{"formula": "α-Mo2ZrO8", "xc": "r2SCAN+rVV10", "remark": "has imaginary modes", "largest imaginary phonon frequency [1/cm]": -21, "maximum phonon frequency [1/cm]": 1022}